Computed values

Formula & Method & Remark & Result \\
\hline
Cu2HgSiSe4(110) (Pmn21)/CaO(100) (Fm-3m) stack & r2SCAN+rVV10 & - & work of separation 0.38 J/m²; shortest distance across 2.34 Å; interface dipole 1.21 eV \\
TiAl(101) on Al-ended Ti3AlC2(0001) (312 MAX structure) & r2SCAN+rVV10 & - & work of separation 3.11 J/m²; work of adhesion (at most twice the metal's surface energy) 3.11 J/m²; contact angle 59 degrees; spacing 2.35 Å \\
MoC(10-10) (P-6m2)/NiAs(10-10) (P63/mmc) stack & r2SCAN+rVV10 & - & work of separation 2.32 J/m²; shortest distance across 1.88 Å; contact potential 0.38 eV \\
bilayer LiPH2O2 & r2SCAN+rVV10 & - & work of separation 0.158 J/m²; shear stiffness 25.9 GPa/nm; gap between the layers' outermost nuclei 0.871 Å \\
ZnO(10−10) with an Ag(111) overlayer & r2SCAN+rVV10 & this method failed a lab check: a work of adhesion's change between two substrates & work of separation 1.26 J/m²; work of adhesion (at most twice the metal's surface energy) 1.26 J/m²; contact angle 89 degrees \\
tungsten carbide-structured TaN(10−10) with a CuAu(101) overlayer & r2SCAN+rVV10 & - & work of separation 1.69 J/m²; work of adhesion (at most twice the metal's surface energy) 1.69 J/m²; contact angle 79 degrees; spacing 2.05 Å \\
AgBr(100) (Fm-3m)/InSe(0001) (R3m) stack, lattice match 2 & r2SCAN+rVV10 & - & work of separation 0.307 J/m²; shortest distance across 3.15 Å; interface dipole 0.751 eV \\
CsO(011) (Immm)/CaCN2(11-20) (R-3m) stack & r2SCAN+rVV10 & - & work of separation 0.42 J/m²; shortest distance across 2.30 Å; interface dipole -1.34 eV \\
Nb2C(01−11) with a Hf(0001) overlayer & r2SCAN+rVV10 & this method failed its lab check & work of separation 4.05 J/m²; work of adhesion (at most twice the metal's surface energy) 4.05 J/m²; contact angle 29 degrees \\
P63/mmc Tb(0001) on R-3m Bi2Se3(0001) & r2SCAN+rVV10 & this method failed a lab check: work of separation & work of separation 2.25 J/m² \\
V(110) (Im-3m)/MoP2(010) (Cmc21) stack & r2SCAN+rVV10 & - & work of separation 3.86 J/m²; shortest distance across 2.22 Å; contact potential 0.01 eV \\
Ho2O3(100) (Ia-3)/Zn3Mo2O9(001) (P21/m) stack & r2SCAN+rVV10 & - & work of separation 1.37 J/m²; shortest distance across 1.94 Å; interface dipole 0.310 eV \\
ZnPtF6(01-12) (R-3)/Sr3P2O8(0001) (R-3m) stack & r2SCAN+rVV10 & - & work of separation 0.399 J/m²; shortest distance across 2.57 Å; interface dipole 2.05 eV \\
KTaO3(110) (Pm-3m)/Si3N4(10-10) (P63/m) stack & r2SCAN+rVV10 & - & work of separation 1.45 J/m²; shortest distance across 1.66 Å; interface dipole -1.67 eV \\
BiVO4(010) (C2/c)/Y2Ti2O7(100) (Fd-3m) stack & r2SCAN+rVV10 & - & work of separation 1.29 J/m²; shortest distance across 2.11 Å; interface dipole 0.428 eV \\
Fm-3m HfC(100) on I-42m V3S(110), fit 3 & r2SCAN+rVV10 & - & work of separation 2.71 J/m²; shortest distance across 1.95 Å; contact potential 0.716 eV \\